Calculations on ordered Al$_{0.75}$Ga$_{0.25}$P$_{0.875}$Sb$_{0.125}$ (space group Cm) with GGA-PBE yield a volume of the conventional unit cell of 700.0 Å³ and a number of atoms in the cell of 32. With r²SCAN, we obtain for SrZnNBr (space group R-3m) a volume of the conventional unit cell (hexagonal axes) of 452.5 Å³ and a number of formula units Z of 6. Calculations on Sr2AgGa2 (space group Amm2) with r²SCAN yield a volume of the conventional unit cell (Z = 2) of 267.0 Å³. Calculations on HfMnIrRh (space group F-43m) with mBEEF yield a volume of the conventional unit cell (16 atoms) of 246.3 Å³.